InBO2 (R-3c) by r2SCAN meta-GGA → unit cell volume (hexagonal axes, 72 atoms) 1165 Å³
Hf2MnFeIr2Al2 (P-4m2) by PET-OMat-S (machine-learned potential) → unit cell volume (Z = 1) 118.8 Å³
niobium cadmium gallium carbide (Nb4CdGaC2) (P-6m2) by PET-MAD-S 1.6 (machine-learned potential) → conventional cell volume (Z = 1) 120.8 Å³, volume per atom 15.09 Å³
MoFe2Rh (I4/mmm) by MACE-MPA-0 (machine-learned potential) → cell volume V (Z = 2) 104.5 Å³
Al2Si2P3Br3 (P31m) by PET-OMAD-S+D3(BJ) (machine-learned potential) → volume of the conventional unit cell (10 atoms) 237.1 Å³
Y-Ni-Ga compound YNi2Ga2 (Fddd) by r2SCAN meta-GGA → cell volume V 663.2 Å³, number of atoms in the cell 40
sodium ytterbium magnesium sulfide (Na2YbMgS3) (Pnma) by r2SCAN meta-GGA → unit cell volume (28 atoms) 597.8 Å³
Ni6SnSb (Pmm2) by r2SCAN meta-GGA → conventional cell volume 100.2 Å³, number of formula units Z 1
Sr-Ag-Ga-Al compound SrAg2GaAl (Imm2) by BEEF-vdW → unit cell volume 232.6 Å³, number of atoms in the cell 10, volume per atom 23.26 Å³
Mn2Ge3O8 (R-3m) by HSE06 hybrid DFT → volume of the unit cell (hexagonal axes) 418.1 Å³, number of formula units Z 3
lanthanum tantalum oxide (LaTa3O9) (P21/m) by HSE06 hybrid DFT → cell volume V (Z = 2) 385.1 Å³
cesium aluminum niobium bromide (Cs4AlNbBr12) (R-3m) by SevenNet-l3i5 (machine-learned potential) → cell volume V (hexagonal axes, Z = 3) 2173 Å³, volume per atom 40.24 Å³